First-principles data

Q: What does PBEsol+D3(BJ) give for orthorhombic CCl3F (Pnma)?
A: The energy of formation is -0.79 eV/atom.

Task: estimate the DFT (r2SCAN) result for Hf2Zn3 (Cmcm).
Answer: energy of formation -0.26 eV/atom

Task: estimate the DFT (r2SCAN) result for orthorhombic silicon(IV) oxide (SiO2) (Ama2).
Answer: energy of formation -3.01 eV/atom
As measured, SiO2 (alpha, P3121) has a formation enthalpy of -910.94 kJ/mol (298 K).

Q: What does DFT (r2SCAN) give for orthorhombic Pd2Bi (Cmc2_1)?
A: The energy of formation is -0.22 eV/atom.

Task: estimate the PET-OMAD-S (machine-learned potential) result for orthorhombic Ge5CdSe4Te2 (Pmm2).
Answer: energy of formation -0.06 eV/atom

Q: What does hybrid DFT (HSE06) give for tetragonal Cs2MgSnTe4 (I-42m) (remark: doubtful: it includes the strain energy of another functional's geometry)?
A: The energy of formation is -0.89 eV/atom.

Q: What does DFT (r2SCAN) give for cubic indium pyrosilicate (In2Si2O7) (Fd-3m)?
A: The energy of formation is -2.43 eV/atom.

Q: What does DFT (r2SCAN) give for monoclinic lithium metaborate?
A: The energy of formation is -2.55 eV/atom.
Experimentally, it has a formation enthalpy of -246.7 kcal/mol (298 K).

Q: What does DFT (r2SCAN) give for rhombohedral Ba3Y4O9 (R3) (remark: doubtful)?
A: The energy of formation is -3.47 eV/atom.

Q: What does rSCAN give for Sn2GePb5 (Amm2) (remark: doubtful: it includes the strain energy of another functional's geometry)?
A: The energy of formation is 0.17 eV/atom.

Q: What does MACE-MPA-0 (machine-learned potential) give for trigonal Ni2PtAl3 (P3m1)?
A: The energy of formation is -0.37 eV/atom.

Q: What does r²SCAN+rVV10 give for TlScSnS3 (Cmcm)?
A: The energy of formation is -1.12 eV/atom.

Q: What does r²SCAN+U give for monoclinic Pu(OH)2Br (P2_1/m)?
A: The energy of formation is -2.09 eV/atom.

Q: What does DFT (r2SCAN) give for pyroxene NaMnGe2O6?
A: The energy of formation is -1.94 eV/atom.

Task: estimate the DFT (r2SCAN) result for TiNb2Mo (Immm).
Answer: energy of formation -0.06 eV/atom

Q: What does DFT (r2SCAN) give for orthorhombic CaYCuS3 (Pnma)?
A: The energy of formation is -1.90 eV/atom.